{"compound": "Y2Ru2O7", "space_group": "Fd-3m", "method": "PBEsol+U", "static dielectric constant": 20}
{"compound": "KZrF₅", "space_group": "Immm", "system": "-1.5% biaxial strain in the (001) plane", "method": "r²SCAN", "static dielectric constant": 8}
{"compound": "ordered BaSe₀.₂₅Te₀.₇₅", "space_group": "Cmmm", "system": "+0.8% biaxial strain in the (001) plane", "method": "GGA-PBEsol", "static dielectric constant": 14}
{"compound": "CaAs₂O₆", "space_group": "P3̄1m", "method": "r²SCAN", "static dielectric constant": 10}